Simulation summary

Formula  Symmetry  System  observed  Functional  Result
cubic CoInIrSc  F-43m, No. 216  -  -  PBEsol+DMFT  γel 4.412 mJ/(mol K²)
NbMo2B4  Immm  -  -  DFT (r2SCAN)  energy above the convex hull 9 meV per atom; crystal binding energy relative to isolated atoms 6.68 eV atom⁻¹; density of states at the Fermi level 0.34 per eV per atom; γ_bare 5.67 mJ/(mol K²); mass density 7.92 g/cm³
tetragonal CoNbNi2  P4/mmm, No. 123  -  -  DFT (r2SCAN)  energy above the convex hull 50 meV per atom; crystal binding energy relative to isolated atoms 5.28 eV atom⁻¹; density of states at the Fermi level 0.15 per eV per atom; γ_bare 1.40 mJ/(mol K²); mass density 9.39 g/cm³
monoclinic BeI3Rb  C2/m, No. 12  -  -  r²SCAN+rVV10  S_vib(50 K) 68.0 J/(mol K); S_vib(100 K) 127.0 J/(mol K); S_vib(200 K) 198.0 J/(mol K); S_vib(298 K) 243.0 J/(mol K); S_vib(600 K) 327.0 J/(mol K); S_vib(1000 K) 390.0 J/(mol K)
orthorhombic Al3Ca2Ge2MgPt  Amm2, No. 38  -  -  DFT (r2SCAN)  energy above the convex hull 34 meV per atom; crystal binding energy relative to isolated atoms 4.06 eV atom⁻¹; density of states at the Fermi level 0.29 per eV per atom; γ_bare 6.12 mJ/(mol K²); mass density 5.04 g/cm³; heat of formation with spin-orbit effects included -0.713 eV atom⁻¹
orthorhombic K2Pd3Te4  Fddd, No. 70  element: K  -  r²SCAN, harmonic  first phonon band gap edge ratio from r2SCAN (upper/lower, 1 when there is no gap) 1.07; zero-point energy (ZPE) calculated with r2SCAN 19.6 meV per atom; vib. entropy (298 K, r2SCAN) 417.6 J/(mol K); average vibrational frequency of K (r2SCAN) 73 cm^-1; K-sublattice mean force constant at the r2SCAN level 13 N/m; RMS displacement of K along one axis at 0 K (r2SCAN) 0.0794 Å
BiIrO4  C2/c  -  -  DFT (r2SCAN)  S_vib(50 K) 12.6 J/(mol K); S_vib(100 K) 38.4 J/(mol K); S_vib(200 K) 88.8 J/(mol K); S_vib(298 K) 130.8 J/(mol K); S_vib(600 K) 221.4 J/(mol K); S_vib(1000 K) 294.6 J/(mol K)
monoclinic NiPd4W  C2/c, No. 15  -  -  DFT (r2SCAN)  energy above the convex hull 104 meV per atom; crystal binding energy relative to isolated atoms 4.83 eV atom⁻¹; density of states at the Fermi level 0.83 per eV per atom; γ_bare 11.76 mJ/(mol K²); mass density 13.03 g/cm³; heat of formation with spin-orbit effects included 0.013 eV atom⁻¹
orthorhombic GeNiSn  Pnma, No. 62  -  -  DFT (r2SCAN)  energy above the convex hull 88 meV per atom; crystal binding energy relative to isolated atoms 4.02 eV atom⁻¹; density of states at the Fermi level 0.37 per eV per atom; γ_bare 2.64 mJ/(mol K²); mass density 7.80 g/cm³; heat of formation with spin-orbit effects included -0.086 eV atom⁻¹
tetragonal HfInTi  P4/nmm, No. 129  in the unit cell of HfZrIn  -  PBEsol+DMFT  γel 8.487 mJ/(mol K²)
rhombohedral Au2Ba6RhS  R3, No. 146  -  -  DFT (r2SCAN)  energy above the convex hull 88 meV per atom; crystal binding energy relative to isolated atoms 3.55 eV atom⁻¹; density of states at the Fermi level 0.73 per eV per atom; γ_bare 17.1 mJ/(mol K²); mass density 5.45 g/cm³; heat of formation with spin-orbit effects included -0.802 eV atom⁻¹
tetragonal Al2Zr3  P4/mbm, No. 127  -  Al2Zr3 (P42/mnm): density = 5.34 g/cm³ (X-ray density)  DFT (r2SCAN)  energy above the convex hull 42 meV per atom; crystal binding energy relative to isolated atoms 5.29 eV atom⁻¹; density of states at the Fermi level 0.97 per eV per atom; γ_bare 11.45 mJ/(mol K²); mass density 5.30 g/cm³
triclinic Ag2Al3  P-1, No. 2  -  -  DFT (r2SCAN)  energy above the convex hull 54 meV per atom; crystal binding energy relative to isolated atoms 3.28 eV atom⁻¹; density of states at the Fermi level 0.31 per eV per atom; γ_bare 3.70 mJ/(mol K²); mass density 6.00 g/cm³
monoclinic Fe3Ni6Rh  P2_1/m, No. 11  -  -  DFT (r2SCAN)  energy above the convex hull 78 meV per atom; crystal binding energy relative to isolated atoms 4.81 eV atom⁻¹; density of states at the Fermi level 0.68 per eV per atom; γ_bare 16.0 mJ/(mol K²); mass density 9.11 g/cm³
rhombohedral B6HfO18Sr7  R-3, No. 148  -  -  DFT (r2SCAN)  S_vib(50 K) 58 J/(mol K); S_vib(100 K) 198 J/(mol K); S_vib(200 K) 454 J/(mol K); S_vib(298 K) 653 J/(mol K); S_vib(600 K) 1091 J/(mol K); S_vib(1000 K) 1462 J/(mol K)
cubic NbNi5  F-43m, No. 216  pressurized to 6 GPa  -  PBEsol+DMFT  γel 15.822 mJ/(mol K²)